formula  symmetry  theory  result
tetragonal Ti2OsAu2  I4/mmm, no. 139  r2SCAN+rVV10  enthalpy of formation -0.51 eV per atom
Cu3TeS3I  R3m  r2SCAN+rVV10  computed band gap 0.85 eV